[r²SCAN+rVV10] monoclinic Br₅ITl₆ [C2/m]: electric field gradient (EFG) Vzz at iodine nuclei = -1.36 ×10²¹ V/m², ηQ(I) = 0.33, magnitude of the I quadrupole coupling constant = 22.7 MHz, I NQR frequency ν_NQR (highest line) = 6.66 MHz
[r²SCAN+U+rVV10] trigonal Cl₆CrRbSn [P312]: electric field gradient (EFG) Vzz at rubidium nuclei = -1.78 ×10²¹ V/m², ηQ(Rb) = 0.00, magnitude of the Rb quadrupole coupling constant = 5.74 MHz, Rb NQR frequency ν_NQR (highest line) = 2.87 MHz, electric field gradient (EFG) Vzz at chromium nuclei = 0.08 ×10²¹ V/m², ηQ(Cr) = 0.04
[r²SCAN+U] trigonal NbO₆SnTi [P-31c]: electric field gradient (EFG) Vzz at niobium nuclei = 4.21 ×10²¹ V/m², ηQ(Nb) = 0.00, magnitude of the Nb quadrupole coupling constant = 32.6 MHz, Nb NQR frequency ν_NQR (highest line) = 5.43 MHz, electric field gradient (EFG) Vzz at oxygen nuclei = 6.89 ×10²¹ V/m², ηQ(O) = 0.40
[r²SCAN] trigonal BiCaO₆Te [P-31c]: electric field gradient (EFG) Vzz at calcium nuclei = 0.33 ×10²¹ V/m², ηQ(Ca) = 0.00, magnitude of the Ca quadrupole coupling constant = 0.325 MHz, Ca NQR frequency ν_NQR (highest line) = 0.070 MHz, electric field gradient (EFG) Vzz at bismuth nuclei = 19.7 ×10²¹ V/m², ηQ(Bi) = 0.00
[r²SCAN] K2NaRuF6 [P21/c]: electric field gradient (EFG) Vzz at potassium nuclei = 1.34 ×10²¹ V/m², ηQ(K) = 0.35, magnitude of the K quadrupole coupling constant = 1.95 MHz, K NQR frequency ν_NQR (highest line) = 0.995 MHz, electric field gradient (EFG) Vzz at sodium nuclei = -0.073 ×10²¹ V/m², ηQ(Na) = 0.35
[r²SCAN] rhombohedral Al₇LaPd₂Y₂ [R-3m]: electric field gradient (EFG) Vzz at lanthanum nuclei = 13.1 ×10²¹ V/m², ηQ(La) = 0.00, magnitude of the La quadrupole coupling constant = 65.1 MHz, La NQR frequency ν_NQR (highest line) = 14.0 MHz, electric field gradient (EFG) Vzz at yttrium nuclei = -0.14 ×10²¹ V/m², ηQ(Y) = 0.00
[r²SCAN] trigonal BaIrO₈V₂ [P-3]: electric field gradient (EFG) Vzz at barium nuclei = -5.50 ×10²¹ V/m², ηQ(Ba) = 0.00, magnitude of the Ba quadrupole coupling constant = 31.4 MHz, Ba NQR frequency ν_NQR (highest line) = 15.7 MHz, electric field gradient (EFG) Vzz at vanadium nuclei = 1.33 ×10²¹ V/m², ηQ(V) = 0.00
[r²SCAN] monoclinic RhSc₈Zn₂ [C2/m]: electric field gradient (EFG) Vzz at rhodium nuclei = -8.92 ×10²¹ V/m², ηQ(Rh) = 0.36, electric field gradient (EFG) Vzz at zinc nuclei = -3.97 ×10²¹ V/m², ηQ(Zn) = 0.37, magnitude of the Zn quadrupole coupling constant = 11.7 MHz, Zn NQR frequency ν_NQR (highest line) = 3.42 MHz
[r²SCAN+U] cubic LuO₄Pu₂ [Fd-3m]: electric field gradient (EFG) Vzz at lutetium nuclei = 1.56 ×10²¹ V/m², ηQ(Lu) = 0.75, magnitude of the Lu quadrupole coupling constant = 131 MHz, Lu NQR frequency ν_NQR (highest line) = 26.5 MHz, electric field gradient (EFG) Vzz at oxygen nuclei = -0.95 ×10²¹ V/m², ηQ(O) = 0.04
[r²SCAN] orthorhombic AlCaZn [Imm2]: electric field gradient (EFG) Vzz at zinc nuclei = 6.96 ×10²¹ V/m², ηQ(Zn) = 0.12, magnitude of the Zn quadrupole coupling constant = 20.5 MHz, Zn NQR frequency ν_NQR (highest line) = 6.14 MHz, electric field gradient (EFG) Vzz at aluminum nuclei = 1.42 ×10²¹ V/m², ηQ(Al) = 0.07
[r²SCAN] cubic Al₁₂Y₄Zn [Im-3m]: electric field gradient (EFG) Vzz at yttrium nuclei = 5.15 ×10²¹ V/m², ηQ(Y) = 0.00, electric field gradient (EFG) Vzz at zinc nuclei = 0.00 ×10²¹ V/m²
[r²SCAN] tetragonal Al₂FeRh [I4/mmm]: electric field gradient (EFG) Vzz at iron nuclei = -4.16 ×10²¹ V/m², ηQ(Fe) = 0.00, electric field gradient (EFG) Vzz at rhodium nuclei = 4.00 ×10²¹ V/m², ηQ(Rh) = 0.00, electric field gradient (EFG) Vzz at aluminum nuclei = -0.47 ×10²¹ V/m², ηQ(Al) = 0.00
[r²SCAN] monoclinic Ga₂Sr₅Zn₅ [C2/m]: electric field gradient (EFG) Vzz at gallium nuclei = 6.23 ×10²¹ V/m², ηQ(Ga) = 0.49, magnitude of the Ga quadrupole coupling constant = 25.8 MHz, Ga NQR frequency ν_NQR (highest line) = 13.4 MHz
[r²SCAN] Ti2RhZn [P4/mmm]: electric field gradient (EFG) Vzz at zinc nuclei = 1.11 ×10²¹ V/m², ηQ(Zn) = 0.00, magnitude of the Zn quadrupole coupling constant = 3.29 MHz, Zn NQR frequency ν_NQR (highest line) = 0.986 MHz
[r²SCAN+rVV10] monoclinic Ni₂PtSe₆ [C2/m]: electric field gradient (EFG) Vzz at nickel nuclei = 0.57 ×10²¹ V/m², ηQ(Ni) = 0.98, magnitude of the Ni quadrupole coupling constant = 2.22 MHz, Ni NQR frequency ν_NQR (highest line) = 1.28 MHz
[r²SCAN+rVV10] orthorhombic Ag₂S₃Sb [Imm2]: electric field gradient (EFG) Vzz at silver nuclei = -4.50 ×10²¹ V/m², ηQ(Ag) = 0.86, electric field gradient (EFG) Vzz at antimony nuclei = 11.3 ×10²¹ V/m², ηQ(Sb) = 0.97, magnitude of the Sb quadrupole coupling constant = 148 MHz, Sb NQR frequency ν_NQR (highest line) = 39.4 MHz
[r²SCAN+rVV10] monoclinic ErRb₃S₆Sc₂ [C2/m]: electric field gradient (EFG) Vzz at scandium nuclei = 0.54 ×10²¹ V/m², ηQ(Sc) = 0.09, magnitude of the Sc quadrupole coupling constant = 2.85 MHz, Sc NQR frequency ν_NQR (highest line) = 0.611 MHz
[r²SCAN+rVV10] triclinic C₁₃H₁₀Cl₅NO [P-1]: electric field gradient (EFG) Vzz at oxygen nuclei = 15.4 ×10²¹ V/m², ηQ(O) = 0.45, magnitude of the O quadrupole coupling constant = 9.55 MHz, O NQR frequency ν_NQR (highest line) = 2.76 MHz, electric field gradient (EFG) Vzz at nitrogen nuclei = -7.68 ×10²¹ V/m², ηQ(N) = 0.21
[r²SCAN] tetragonal Gd₂O₅Pd₂ [P4₂/m]: electric field gradient (EFG) Vzz at gadolinium nuclei = 4.07 ×10²¹ V/m², ηQ(Gd) = 0.00, magnitude of the Gd quadrupole coupling constant = 125 MHz, Gd NQR frequency ν_NQR (highest line) = 62.5 MHz
[r²SCAN] triclinic Ag₆BiF₁₂ [P-1]: electric field gradient (EFG) Vzz at bismuth nuclei = 7.91 ×10²¹ V/m², ηQ(Bi) = 0.96, magnitude of the Bi quadrupole coupling constant = 80.7 MHz, Bi NQR frequency ν_NQR (highest line) = 12.4 MHz
[r²SCAN] hexagonal Al₃Y₂Zn [P6₃/mmc]: electric field gradient (EFG) Vzz at yttrium nuclei = 1.03 ×10²¹ V/m², ηQ(Y) = 0.00, electric field gradient (EFG) Vzz at zinc nuclei = 2.52 ×10²¹ V/m², ηQ(Zn) = 0.00, magnitude of the Zn quadrupole coupling constant = 7.43 MHz, Zn NQR frequency ν_NQR (highest line) = 2.23 MHz
[r²SCAN+rVV10] monoclinic LaNa₃Se₆U₂ [C2/m]: electric field gradient (EFG) Vzz at lanthanum nuclei = 3.50 ×10²¹ V/m², ηQ(La) = 0.08, magnitude of the La quadrupole coupling constant = 17.4 MHz, La NQR frequency ν_NQR (highest line) = 3.74 MHz
[r²SCAN] tetragonal CaNRh [P4/mmm]: electric field gradient (EFG) Vzz at calcium nuclei = 2.28 ×10²¹ V/m², ηQ(Ca) = 0.00, magnitude of the Ca quadrupole coupling constant = 2.25 MHz, Ca NQR frequency ν_NQR (highest line) = 0.483 MHz, electric field gradient (EFG) Vzz at rhodium nuclei = -11.9 ×10²¹ V/m², ηQ(Rh) = 0.00
[r²SCAN] tetragonal AlCoFeS₄ [P4₁22]: electric field gradient (EFG) Vzz at cobalt nuclei = 1.63 ×10²¹ V/m², ηQ(Co) = 0.88, magnitude of the Co quadrupole coupling constant = 16.5 MHz, Co NQR frequency ν_NQR (highest line) = 3.25 MHz, electric field gradient (EFG) Vzz at iron nuclei = 13.1 ×10²¹ V/m², ηQ(Fe) = 0.49